Calculated properties

## Sr3CaAu4Sb4 [Fmm2]
DFT (r2SCAN) results
unit cell volume: 1349 Å³
number of formula units Z: 4

## In2AlGaAs4 [P3m1]
MACE-MPA-0 (machine-learned potential) results
unit cell volume (8 atoms): 212.9 Å³
volume per atom: 26.61 Å³

## Sr2Cu3S2O3 [Imm2]
DFT (r2SCAN) results
unit cell volume (Z = 2): 312.5 Å³
volume per atom: 15.63 Å³

## Pb6S5Se [C2/m]
DFT (PBEsol) results
unit cell volume: 628.1 Å³
number of formula units Z: 2

## GaBO3 [P2_1]
DFT (r2SCAN) results
unit cell volume: 102.3 Å³
number of formula units Z: 2

## MoP [P-6m2]
hybrid DFT (HSE06) results
unit cell volume: 28.16 Å³
number of atoms in the cell: 2

## ScPtCuAl [F-43m]
PET-OMat-S (machine-learned potential) results
unit cell volume: 250.4 Å³
number of atoms in the cell: 16

## AgCu5 [P4/mmm]
DFT (PBEsol) results
unit cell volume (6 atoms): 73.54 Å³
volume per atom: 12.26 Å³

## Na2Ni2PaS4 [C2/m]
DFT (r2SCAN) results
unit cell volume (Z = 2): 341.8 Å³

## RhPS [P2_13]
DFT (r2SCAN) results
unit cell volume: 181.7 Å³
number of formula units Z: 4

## Y2Ni4Al3 [Cmce]
DFT (r2SCAN) results
unit cell volume (36 atoms): 564.1 Å³
volume per atom: 15.67 Å³

## Cu2LaYS4 [I-4m2]
DFT (r2SCAN) results
unit cell volume (Z = 2): 328.9 Å³